Q: What does RPBE give for InGaAl2As2Sb2 (space group Pm, monoclinic)?
A: The conventional cell volume is 232.6 Å³, the number of formula units Z is 1 and the volume per atom is 29.07 Å³.

Task: estimate the PET-OMAD-S (machine-learned potential) result for SrHg (space group Pm-3m).
Answer: volume of the conventional unit cell 59.97 Å³ and number of formula units Z 1

Q: What does PET-OMAD-S+D3(BJ) (machine-learned potential) give for AlPS2Te2 (space group C2, monoclinic)?
A: The volume of the conventional unit cell (12 atoms) is 314.3 Å³.

Q: What does r2SCAN meta-GGA give for ZrAuGa (space group P63mc, hexagonal)?
A: The cell volume (Z = 2) is 111.5 Å³.

Task: estimate the r2SCAN meta-GGA result for Y4Ru3In (space group P4/mmm, tetragonal).
Answer: unit cell volume 169.5 Å³ and number of atoms in the cell 8

Task: estimate the PET-MAD-S 1.6 (machine-learned potential) result for MgTaN2 (space group I41/amd, tetragonal).
Answer: volume of the conventional unit cell (Z = 4) 162.5 Å³

Task: estimate the r2SCAN+U result for Mg2NiIrO6 (space group R3, rhombohedral).
Answer: unit cell volume (hexagonal axes, 30 atoms) 307.5 Å³

Q: What does HSE06 hybrid DFT give for Ge7S3 (space group P-3, trigonal)?
A: The volume of the conventional unit cell is 506.2 Å³ and the number of formula units Z is 2.